First-principles data

compound	symmetry	system	functional	remark	result
LaAuGa2Al4	P4/mmm	-	mBEEF	-	volume 19 Å³/atom
tetragonal La2Cu2O2TeSe	P4mm, no. 99	positive charge carriers (holes)	r2SCAN with spin–orbit coupling	-	highest power factor over relaxation time (with a coefficient of at least 100 microvolt per K, 300 K) 4.6 ×10¹⁰ W/(m K² s); highest power factor over relaxation time (with a coefficient of at least 100 microvolt per K, 600 K) 16 ×10¹⁰ W/(m K² s)
hexagonal Pt3Cd	P-6m2, no. 187	-	GGA-PBEsol	-	elastic constant C13 172.7 GPa; elastic constant C33 341.8 GPa; elastic constant C44 41.96 GPa; Drude plasma energy (mean over directions) 6.316 eV; Drude plasma energy (in the basal plane) 6.778 eV; Drude plasma energy (along c) 5.272 eV
orthorhombic Mn4RhAl	Amm2, no. 38	-	r²SCAN	-	largest atomic moment 3.76 μB; magnetisation 0.00 T; size of the spin polarisation at Fermi level 0.00 %; lead of parallel spins over the best other order -182 meV per magnetic atom
monoclinic Cu3Al2(SeO3)6	P21/c, no. 14	-	r2SCAN+U	-	energy above hull 0.0 meV/atom; density 4.50 g/cm³
orthorhombic YWN2	Pnma, no. 62	-	r²SCAN	-	nearest neighbours (W–N) 2.10 Å; nearest neighbours (Y–N) 2.32 Å
rhombohedral SnZnS2	R3m, no. 160	-	EV93	-	calculated band gap 1.4 eV
triclinic Ag6CoF12	P-1, no. 2	-	r2SCAN+U	-	mean Bader charge (Ag) 1.06 e; mean Bader charge (Co) 1.97 e; mean Bader charge (F) -0.70 e
Y7AlGeSi7O28	P1	-	PBE0	-	volume 13 Å³/atom
LaP6N12H4	Aem2	-	r²SCAN	-	effective density of valence states at 300 K 7.3e+19 per cm³; distance to the next valence band of its spin 0.10 eV
amorphous Mg0.7Zr0.3O1.3/GaN interface	-	-	r²SCAN	a learned potential made the glass	insulator density 3.92 g/cm³; insulator's optical permittivity 3.46
trigonal Fe6Ta4O19	P-31m, no. 162	-	r²SCAN	-	gain of the lowest order found, collinear or not, over the try's own 21.3 meV per magnetic atom; gain of a non-collinear order with the crystal held 25.8 meV per magnetic atom; angle between the nearest spins that lie on no one line 120 °; gain of a non-collinear order over the lowest collinear one 18.2 meV per magnetic atom; gain of a non-coplanar order over the lowest flat or collinear one 0.0 meV per magnetic atom; lead of the lowest order, collinear or not, over parallel spins 331 meV per magnetic atom